Computed values

r2SCAN with HSE06 band edges predicts that Ba replacing K (Ba(K)) in potassium fluorogermanate (K2GeF6) (space group P-3m1, No. 164) (optimal growth conditions for forming the defect) has a defect formation energy E^f for a mid-gap Fermi level of -0.91 eV.
MACE-MPA-0 (machine-learned potential) gives Ta3Mo4 intermetallic (space group R3m, No. 160) (remark: without LO-TO splitting) a top zone-centre optical mode of 225 cm^-1.